Ge1 Sc4 Te4 (No. 12), at a temperature of 300 K / r2SCAN+rVV10 / intragranular κ_lat along the a axis (grain size 100 nm) 2.5 W/m·K / lattice thermal conductivity along the b axis within a single 100 nm grain 4.1 W/m·K / single-grain lattice thermal conductivity κl (c axis, 100 nm grain) 2.3 W/m·K
Cd2Mn3O8 (C2/m), at 300 K / r2SCAN+U / intragranular κ_lat along the a axis (grain size 100 nm) 4.7 W/m·K / lattice thermal conductivity along the b axis within a single 100 nm grain 6.2 W/m·K / single-grain lattice thermal conductivity κl (c axis, 100 nm grain) 7.5 W/m·K
Mg1 S1 (No. 160), at a temperature of 600 K / r²SCAN / intragranular κ_lat along the a axis (grain size 100 nm) 10 W/m·K / lattice thermal conductivity along the b axis within a single 100 nm grain 10 W/m·K / single-grain lattice thermal conductivity κl (c axis, 100 nm grain) 9.1 W/m·K
Ba3Ti2O7 (Fmm2), at 300 K / r²SCAN / intragranular κ_lat along the a axis (grain size 100 nm) 3.6 W/m·K / lattice thermal conductivity along the b axis within a single 100 nm grain 1.6 W/m·K / single-grain lattice thermal conductivity κl (c axis, 100 nm grain) 3.3 W/m·K
NZP-type BaZr₄(PO₄)₆, at a temperature of 300 K / r²SCAN / intragranular κ_lat along the a axis (grain size 100 nm) 1.1 W/m·K / lattice thermal conductivity along the b axis within a single 100 nm grain 1.1 W/m·K / single-grain lattice thermal conductivity κl (c axis, 100 nm grain) 1.1 W/m·K
EuIr4In2Ge4 (I-42m), at 600 K / r²SCAN / intragranular κ_lat along the a axis (grain size 100 nm) 1.4 W/m·K / lattice thermal conductivity along the b axis within a single 100 nm grain 1.4 W/m·K / single-grain lattice thermal conductivity κl (c axis, 100 nm grain) 1.3 W/m·K
Ag1 In3 Sb2 Te2 (No. 115), at a temperature of 300 K / r2SCAN+rVV10 / intragranular κ_lat along the a axis (grain size 100 nm) 1.9 W/m·K / lattice thermal conductivity along the b axis within a single 100 nm grain 1.9 W/m·K / single-grain lattice thermal conductivity κl (c axis, 100 nm grain) 0.91 W/m·K
Tl2Ni(H2P2O7)2·2H2O (P-1), at 300 K / r2SCAN+U+rVV10 / intragranular κ_lat along the a axis (grain size 100 nm) 1.0 W/m·K / lattice thermal conductivity along the b axis within a single 100 nm grain 0.82 W/m·K / single-grain lattice thermal conductivity κl (c axis, 100 nm grain) 0.99 W/m·K
Ca3 N7 P3 (No. 13), at a temperature of 300 K / r²SCAN / intragranular κ_lat along the a axis (grain size 100 nm) 1.9 W/m·K / lattice thermal conductivity along the b axis within a single 100 nm grain 0.89 W/m·K / single-grain lattice thermal conductivity κl (c axis, 100 nm grain) 2.7 W/m·K
Hg1 Mg1 P4 Si2 (No. 82), at a temperature of 600 K / r²SCAN / intragranular κ_lat along the a axis (grain size 100 nm) 2.0 W/m·K / lattice thermal conductivity along the b axis within a single 100 nm grain 2.0 W/m·K / single-grain lattice thermal conductivity κl (c axis, 100 nm grain) 1.7 W/m·K
H8 Sr2 Th1 (No. 71), at a temperature of 300 K / r²SCAN / intragranular κ_lat along the a axis (grain size 100 nm) 8.9 W/m·K / lattice thermal conductivity along the b axis within a single 100 nm grain 5.4 W/m·K / single-grain lattice thermal conductivity κl (c axis, 100 nm grain) 4.9 W/m·K
Ba3Sc2O5Te (P4/mmm), at 300 K / r²SCAN / intragranular κ_lat along the a axis (grain size 100 nm) 3.7 W/m·K / lattice thermal conductivity along the b axis within a single 100 nm grain 3.7 W/m·K / single-grain lattice thermal conductivity κl (c axis, 100 nm grain) 1.3 W/m·K
double perovskite Ca₂ScTaO₆, at a temperature of 600 K / r²SCAN / intragranular κ_lat along the a axis (grain size 100 nm) 2.4 W/m·K / lattice thermal conductivity along the b axis within a single 100 nm grain 2.3 W/m·K / single-grain lattice thermal conductivity κl (c axis, 100 nm grain) 2.5 W/m·K
brownmillerite (Ca₂FeAlO₅), at a temperature of 300 K / r2SCAN+U / intragranular κ_lat along the a axis (grain size 100 nm) 2.0 W/m·K / lattice thermal conductivity along the b axis within a single 100 nm grain 2.4 W/m·K / single-grain lattice thermal conductivity κl (c axis, 100 nm grain) 3.0 W/m·K
Hf1 S8 Zr3 (No. 166), at a temperature of 300 K / r2SCAN+rVV10 / intragranular κ_lat along the a axis (grain size 100 nm) 5.1 W/m·K / lattice thermal conductivity along the b axis within a single 100 nm grain 5.1 W/m·K / single-grain lattice thermal conductivity κl (c axis, 100 nm grain) 1.0 W/m·K